Calculated properties

AuCuGe4P4 (space group P2/c) by GAM => unit cell volume (20 atoms) 414.0 Å³
I2Br (space group C2) by r2SCAN+D3(BJ) => unit cell volume (12 atoms) 487.0 Å³
perovskite calcium titanium oxide (space group Pnma) by PET-MAD-S 1.6 (machine-learned potential) => unit cell volume (Z = 4) 222.5 Å³
SrCaTi2O6 (space group Fm-3m) by PBEsol => cell volume (40 atoms) 464.0 Å³
RbSe (space group P-62m) by PBE => unit cell volume 487.6 Å³, number of atoms in the cell 12, volume per atom 40.63 Å³
L21 Ru2VGe by PBEsol => volume of the unit cell (16 atoms) 211.0 Å³
TbHO (space group Pnma) by PBE => volume of the unit cell (12 atoms) 149.9 Å³
Ti4CuZnC2 (space group P-6m2) by r²SCAN => unit cell volume (Z = 1) 106.2 Å³, volume per atom 13.28 Å³
vacancy-ordered double perovskite cesium tin(IV) bromide by PET-OMat-S (machine-learned potential) => unit cell volume 1434 Å³, number of formula units Z 4
TlCuSe (space group P6_3/mmc) by PBEsol => volume of the unit cell 136.8 Å³, number of formula units Z 2, volume per atom 22.80 Å³
MnInBr3 (space group Pnma) by r2SCAN+U => unit cell volume (20 atoms) 594.6 Å³, volume per atom 29.73 Å³
BaPd2In3 (space group P6/mmm) by r²SCAN => conventional cell volume (6 atoms) 143.9 Å³
As2O5 (space group P41212) by HSE06 => volume of the conventional unit cell (Z = 4) 343.0 Å³
rhombohedral praseodymium orthoaluminate by PBEsol => unit-cell volume (hexagonal axes, Z = 6) 314.4 Å³
bismuth orthovanadate (space group C2) by HSE06 => cell volume V 199.1 Å³, number of formula units Z 2
RbTaCl6 (space group R-3m) by r2SCAN+rVV10 => conventional cell volume (hexagonal axes, Z = 3) 667.2 Å³, volume per atom 27.80 Å³